First-principles data

| Formula | Symmetry | Method | Magnetic moment per atom [μ_B/atom] |
|---|---|---|---|
| Na2MgGeO4 | P2/c | r2SCAN+U | 0.00 |
| TlBiO2 | C2/c | rev-vdW-DF2 | 0.00 |
| Pb4PdCs3 | #59 | DFT-r2SCAN | 0.00 |
| Cs2IrClBr5 | I4mm | DFT-PBEsol | 0.11 |
| Fe2CuSe3 | #62 | DFT-r2SCAN | 0.00 |
| PtZnMgO4 | #91 | DFT-r2SCAN | 0.00 |
| InSc3S6 | #141 | r2SCAN+rVV10 | 0.00 |
| CdGa2O4 | Pnma | DFT-r2SCAN | 0.00 |